Crystal, Symmetry, System, Functional, Result
Ag₂ZnHfTe₄, "P4̄2m, tetragonal", -, r2SCAN, calculated smallest valence-to-conduction band separation at the same k-point 2.10 eV
CrSeI, "Pmmn, orthorhombic", "double counting: following, kelvin: 600", "PBEsol+DMFT at 600 K, paramagnetic", "DMFT spectral gap in the paramagnetic state 0.6 eV; DMFT long-time local moment along one axis in the paramagnetic state, maximum over sites 3.2 μB; largest instantaneous local magnetic moment along one axis from DMFT 3.44 μB"
SrBCCl, "Cmce, orthorhombic", -, r2SCAN, density 3.73 g/cm³; decomposition energy ΔEd (compound minus competing phases) 2 meV per atom; cohesive energy (E_coh) 5.53 eV/atom
MgZnSe₂, "I4̄2d, tetragonal", -, HSE06, calculated energy band gap 2.97 eV
LiZnP, "F4̄3m, cubic", -1.5% uniaxial strain along [111], PET-OMAD-S (machine-learned potential), elastic strain energy 1.533 meV per atom; uniaxial stress σ (positive in tension) -2.176 GPa
BaMgSi, "P4/nmm, tetragonal", -, r2SCAN+rVV10, magnetic moment per atom 0.00 μB per atom
Li₂MgO₂, "P3̄m1, trigonal", -, r2SCAN+rVV10, mean atomic volume 8.4 Å³ per atom
DyIrSi2, Cmcm, -, "PBEsol, quasi-harmonic to first order", "direction-averaged linear CTE at 300 K from PBEsol 7.7 ppm/°C; average αL (PBEsol, 300–1000 K) 8.3 ppm/°C; mode-averaged Grüneisen parameter at 300 K calculated with the PBEsol functional 1.49; (∂P/∂T)_V at 300 K from PBEsol 3.23 MPa/K"
Cs₂CdTeI₂, "Imm2, orthorhombic", -, r2SCAN+rVV10, formation energy -1.18 eV/atom
WO2I2, Imm2, -, r2SCAN+D4, main component Vzz of the iodine EFG tensor 32.87 10²¹ V/m²; EFG asymmetry parameter η at I 0.21; highest ¹²⁷I NQR frequency 162.6 MHz
MnRuSb, "P4/nmm, tetragonal", -, r2SCAN, decomposition energy ΔEd (compound minus competing phases) -5 meV per atom; density of states at the Fermi energy 0.28 per eV per atom
BaC₂O₂N₂, "R3̄, rhombohedral", -, r2SCAN+rVV10, decomposition energy ΔEd (compound minus competing phases) -21 meV per atom